Computed values

Crystal & Symmetry & Theory & Remark & Net moment per formula unit [μB] \\
\hline
Pd2P2O7 & C2/m & r2SCAN meta-GGA & - & 0.00 \\
PbCd2Br6 & R-3m & r2SCAN+rVV10 & - & 0.00 \\
BaEu$_2$HfO$_6$ & C2/m & r2SCAN meta-GGA & the magnetic order is undecided & 12.0 \\
LiAg$_3$Ta$_4$O$_{12}$ & R3 & r2SCAN meta-GGA & - & 0.00 \\
RbSr2BiO5 & Pnma & r2SCAN meta-GGA & - & 0.00 \\
1T-TiSeS & - & r2SCAN+rVV10 & - & 0.00 \\
La$_2$CrRu$_3$P$_4$ & P-4m2 & MS1 & another spin order may be lower & 3.31 \\
Fe9Al2Ge & P-3m1 & DFT (PBEsol) & another spin order may be lower & 20.10 \\
Na2Ti3Cl8 & R-3m & r2SCAN+U & the magnetic order is undecided & 2.00 \\
BaSrCuSi$_2$O$_7$ & P2$_1$ & r2SCAN meta-GGA & another spin order may be lower & 1.00 \\
Mo4Mn2C & Fd-3m & DFT (PBE) & another spin order may be lower & 2.25 \\
CuNiFe$_4$O$_8$ & C2/m & r2SCAN+U & - & 3.00 \\
SrV$_2$Nb$_2$O$_9$ & Aea2 & r2SCAN meta-GGA & - & 0.00 \\
LiCrF$_4$ & P2/m & PBE+U & another spin order may be lower & 3.0 \\
TaRuAgO6 & P312 & DFT (PBEsol) & - & 1.74 \\
Cu$_2$CdSnO$_4$ & P-3m1 & PBE+U+D3(BJ) & - & 0.01 \\
YBeB & P-6m2 & r2SCAN meta-GGA & - & 0.32 \\
BaCoSO & P2$_1$/m & DFT (PBEsol) & - & 0.00 \\
Bi3Mn2SbS8 & Cm & r2SCAN+rVV10 & - & 0.00 \\
Rb2Mg3Te4 & Pm & r2SCAN+rVV10 & - & 0.00 \\
Mn3Si & Fm-3m & r2SCAN+rVV10 & - & 1.0 \\
NiNb$_2$O$_4$(SeO$_3$)$_2$ & P-1 & r2SCAN+U & - & 0.00 \\
Na$_2$Hg$_2$O$_3$ & Imm2 & r2SCAN meta-GGA & - & 0.00 \\
Be$_3$H$_4$Cl$_2$ & P1 & HSE06 hybrid DFT & - & 0.00 \\